We ran r²SCAN on triclinic Lu7HfNb8C16 (P-1) and found that its volume of the unit cell (32 atoms) is 397.4 Å³. We ran GGA-PBEsol on orthorhombic GeTiO4 (Cmmm) and found that its volume of the unit cell is 119.1 Å³, its number of formula units Z is 2 and its volume per atom is 9.928 Å³. We ran r²SCAN on tetragonal SrIr2CdBi2 (P-4m2) and found that its volume of the unit cell (6 atoms) is 149.5 Å³ and its volume per atom is 24.92 Å³. When orthorhombic Ba2YScSe5 (Cmc2_1) is calculated with r²SCAN, the volume of the unit cell (36 atoms) is 1070 Å³ and the volume per atom is 29.71 Å³. When monoclinic Ca2CdO3 (C2/m) is calculated with r²SCAN, the volume of the unit cell is 326.4 Å³ and the number of atoms in the cell is 24. When triclinic Cu2MoO4 (P-1) is calculated with r²SCAN, the volume of the unit cell (Z = 2) is 197.3 Å³. We ran r²SCAN on triclinic Zr2GeO6 (P-1) and found that its volume of the unit cell (36 atoms) is 391.3 Å³. When rock-salt LaP (Fm-3m) is calculated with GGA-PBE, the volume of the unit cell is 221.8 Å³, the number of formula units Z is 4 and the volume per atom is 27.73 Å³.